DFT results

Be2TeSe (space group I-42d); r²SCAN with HSE06 band edges; Fermi-level limit for hole doping measured upward from the top of the valence band -0.67 eV; n-type Fermi-level limit below the conduction band edge 0.51 eV
Ruddlesden–Popper NaNdTiO4 (space group P4/nmm); r²SCAN with HSE06 band edges (remark: The perfect crystal gains by a distortion that a defect or a carrier set off in another calculation, so it is probably unstable at 0 K, and these numbers are for the undistorted form); Fermi-level limit for hole doping measured upward from the top of the valence band 1.61 eV
Ca3Al2O6 (space group I4/mmm); r²SCAN with HSE06 band edges; Fermi-level limit for hole doping measured upward from the top of the valence band 0.22 eV; n-type Fermi-level limit below the conduction band edge 0.64 eV
orthorhombic iron ditelluride; r²SCAN with HSE06 band edges; Fermi-level limit for hole doping measured upward from the top of the valence band -0.61 eV; n-type Fermi-level limit below the conduction band edge 0.21 eV
Cs2Te3 (space group Cmc2_1); r²SCAN+rVV10 with HSE06 band edges; Fermi-level limit for hole doping measured upward from the top of the valence band -0.03 eV; n-type Fermi-level limit below the conduction band edge -0.42 eV
LaYTe3 (space group Cmcm); r²SCAN+rVV10 with HSE06 band edges; Fermi-level limit for hole doping measured upward from the top of the valence band -0.69 eV; n-type Fermi-level limit below the conduction band edge -1.05 eV
Zn3TeS2 (space group Cc); r²SCAN with HSE06 band edges; Fermi-level limit for hole doping measured upward from the top of the valence band -0.31 eV; n-type Fermi-level limit below the conduction band edge 0.19 eV
Ge3O4 (space group P42/mbc); r²SCAN with HSE06 band edges; Fermi-level limit for hole doping measured upward from the top of the valence band 0.34 eV; n-type Fermi-level limit below the conduction band edge 1.18 eV
YAl3N4 (space group Cm); r²SCAN with HSE06 band edges (remark: only lower bounds); Fermi-level limit for hole doping measured upward from the top of the valence band 0.94 eV; n-type Fermi-level limit below the conduction band edge -0.29 eV
Na8GeAs4 (space group Fd-3m); r²SCAN with HSE06 band edges; Fermi-level limit for hole doping measured upward from the top of the valence band -0.01 eV; n-type Fermi-level limit below the conduction band edge -0.78 eV
RbBiCr4O14 (space group P2_1/c); r²SCAN with HSE06 band edges; Fermi-level limit for hole doping measured upward from the top of the valence band 1.44 eV
sodium dipotassium citrate (space group P-1); r²SCAN+rVV10 with HSE06 band edges (remark: only lower bounds); Fermi-level limit for hole doping measured upward from the top of the valence band 2.01 eV; n-type Fermi-level limit below the conduction band edge 2.48 eV
CaCuSb (space group P6_3/mmc); r²SCAN with HSE06 band edges; Fermi-level limit for hole doping measured upward from the top of the valence band -1.64 eV; n-type Fermi-level limit below the conduction band edge 0.44 eV